First-principles data

With r²SCAN, we obtain for tetragonal intermetallic Ba2MgPt4Ga3 in P-4m2 a density of states at the Fermi level with spin-orbit coupling of 0.49 per eV per atom.

With r²SCAN, we obtain for monoclinic GdLa2B10O19 in C2 a net magnetic moment μ of 0.2 μ_B/atom.

With r²SCAN+U, we obtain for Ba2HoCu3O6 in P4/mmm a mean atoms-in-molecules (AIM) basin volume for Ba of 23.6 Å3, a mean atoms-in-molecules (AIM) basin volume for Ho of 12.3 Å3, a mean atoms-in-molecules (AIM) basin volume for Cu of 13.7 Å3 and a mean atoms-in-molecules (AIM) basin volume for O of 12.5 Å3.

Calculations on orthorhombic PtSbTe in Pmn2_1 with r²SCAN+rVV10 yield a real part of the dielectric function at 633 nm of 10 and an imaginary dielectric function ε2(633 nm) of 17.

With r²SCAN, we obtain for Ag4Se in I4/m a calculated energy gap of 0.0 eV.

Calculations on p-type carriers in orthorhombic YAsS in Pnma with HSE06 with spin–orbit coupling yield a thermoelectric power at room temperature and a carrier density of 1e+18 cm⁻³ of -36 uV/K, a thermoelectric power at room temperature and a carrier density of 1e+19 cm⁻³ of 118 uV/K and a thermoelectric power at room temperature and a carrier density of 1e+20 cm⁻³ of 15 uV/K.

With HISS, we obtain for TeAsI in C2/m a calculated max. energy gap near EF of 1.230 eV and a calculated occupied-unoccupied gap of 1.230 eV.

With r²SCAN+rVV10, we obtain for monoclinic yttrium arsenide (Y6As5) in C2/m a reflectivity at 450 nm of 35 %, a reflectivity at 550 nm of 38 %, a reflectivity at 633 nm of 35 % and a reflectivity at 650 nm of 35 %.

Calculations on rhombohedral tin technetium fluoride (SnTcF6) in R-3 with HSE06 yield a calculated smallest direct band-gap energy Eg,dir of 3.76 eV.

Calculations on rhombohedral scandium sulfide (Sc3S2) in R-3c with r²SCAN (remark: metallic, and in good metals electrons carry most of the heat) yield a B/G of 3.12, a longitudinal speed of sound of 6.27 km s⁻¹, a transverse speed of sound of 2.97 km s⁻¹, a mean acoustic wave velocity of 3.34 km s⁻¹, a TD of 367 K and a minimum lattice thermal conductivity of 0.93 W/(m K).

With r²SCAN, we obtain for tetragonal neodymium vanadium oxide (NdVO4) in I4_1/amd (600 K) a phonon frequency below which 50% of the heat is carried of 63 cm⁻¹ and a phonon frequency below which 90% of the heat is carried of 171 cm⁻¹.

Calculations on CaSnV2O8 in C2/m (at 300 K) with r²SCAN yield an ω at 50% κph accumulation (100 nm grains) of 77 cm⁻¹ and an ω at 90% κph accumulation (100 nm grains) of 272 cm⁻¹.